First-principles data

crystal	space group	method	result
CoIrNi4Cu2	I4/mmm, No. 139	HSE06	unit cell volume (Z = 2) 188.2 Å³
NaBiSe2	P4/mmm, No. 123	PET-OMat-S (machine-learned potential)	cell volume V (4 atoms) 105.7 Å³; volume per atom 26.42 Å³